- Al2 Ba3 H2 Si2 [#166]: r2SCAN+rVV10 mass per unit volume 3.87 g/cm^3, cohesive energy of the solid 3.68 eV/atom, electronic density of states at the Fermi level N(EF) 0.358 per eV per atom
- As [#164]: r2SCAN+rVV10 mass per unit volume 4.95 g/cm^3, energy relative to the most stable decomposition products 106 meV atom⁻¹, cohesive energy of the solid 2.96 eV/atom, electronic density of states at the Fermi level N(EF) 0.41 per eV per atom [measured: As (R-3m): cohesive energy 2.957 eV per atom; As (trigonal, R-3m): density 5.7 g/cm³ (298 K)]
- Br2 I3 Si2 [#2]: r2SCAN+D4 mass per unit volume 3.65 g/cm^3, energy relative to the most stable decomposition products 189 meV atom⁻¹
- Zn5Se4I2 [P-4m2]: optB86b-vdW mass per unit volume 5.12 g/cm^3, energy relative to the most stable decomposition products 3 meV atom⁻¹
- Cu15 F1 Hg1 La16 O15 S16 [#82]: HSE06 mass per unit volume 6.22 g/cm^3
- B4 Sc1 V1 [#65]: PBE mass per unit volume 4.18 g/cm^3, energy relative to the most stable decomposition products 47 meV atom⁻¹, cohesive energy of the solid 6.50 eV/atom, electronic density of states at the Fermi level N(EF) 0.14 per eV per atom
- Ca1 Co1 Lu4 O8 [#26]: r2SCAN+U mass per unit volume 8.76 g/cm^3, energy relative to the most stable decomposition products 91 meV atom⁻¹
- F6 Mn1 Na1 Ti1 [#149]: PBEsol mass per unit volume 3.24 g/cm^3
- Ca5 Cd2 Pt1 [#69]: r²SCAN mass per unit volume 4.30 g/cm^3, energy relative to the most stable decomposition products 26 meV atom⁻¹, cohesive energy of the solid 2.77 eV/atom, electronic density of states at the Fermi level N(EF) 0.69 per eV per atom
- As1 Li1 Sr1 [#129]: r²SCAN mass per unit volume 4.02 g/cm^3, energy relative to the most stable decomposition products 6 meV atom⁻¹, cohesive energy of the solid 3.28 eV/atom
- Nb3W [Pm-3n]: r²SCAN mass per unit volume 10.81 g/cm^3, energy relative to the most stable decomposition products 97 meV atom⁻¹, cohesive energy of the solid 6.74 eV/atom, electronic density of states at the Fermi level N(EF) 1.27 per eV per atom
- O5 S1 Ti1 [#15]: r2SCAN+D4 mass per unit volume 3.24 g/cm^3, energy relative to the most stable decomposition products 32 meV atom⁻¹ [measured: O5 S1 Ti1 (orthorhombic, Pmn21): density 2.96 g/cm³]
- Br6 Cr1 Ru1 [#189]: r2SCAN+U+rVV10 mass per unit volume 4.82 g/cm^3, energy relative to the most stable decomposition products 22 meV atom⁻¹
- Ca3CdPb2 [P-3m1]: PBE mass per unit volume 6.04 g/cm^3, energy relative to the most stable decomposition products 16 meV atom⁻¹, cohesive energy of the solid 2.56 eV/atom, electronic density of states at the Fermi level N(EF) 0.49 per eV per atom
- Mg1 Os2 Si2 [#139]: r²SCAN mass per unit volume 9.65 g/cm^3, cohesive energy of the solid 5.75 eV/atom, electronic density of states at the Fermi level N(EF) 0.267 per eV per atom
- BaNi6C2 [Fd-3m]: r2SCAN+rVV10 mass per unit volume 7.13 g/cm^3, cohesive energy of the solid 5.22 eV/atom, electronic density of states at the Fermi level N(EF) 0.57 per eV per atom